Simulation summary

[r²SCAN+U] Cr3O5 [C2/c]: volume of the conventional unit cell = 316.2 Å³, number of formula units Z = 4
[HSE06] LiGdMg2 [I4/mmm]: volume of the conventional unit cell (8 atoms) = 199.6 Å³
[r2SCAN] AlAgLi2F6 [R3]: volume of the conventional unit cell (hexagonal axes, 30 atoms) = 330.3 Å³
[r2SCAN] PbSnHf4As6 [I-42m]: volume of the conventional unit cell = 491.5 Å³, number of formula units Z = 2
[PBEsol] SnZr4C2As [P-6m2]: volume of the conventional unit cell = 134.6 Å³, number of formula units Z = 1, volume per atom = 16.82 Å³
[PET-OMat-S (machine-learned potential)] Ti3Nb2Ru5 [P4/mmm]: volume of the conventional unit cell (Z = 1) = 151.8 Å³, volume per atom = 15.18 Å³
[r2SCAN] Pd2RuY8 [C2/m]: volume of the conventional unit cell = 574.2 Å³, number of formula units Z = 2
[PBE] tantalum digermanide [Pnma]: volume of the conventional unit cell = 206.4 Å³, number of atoms in the cell = 12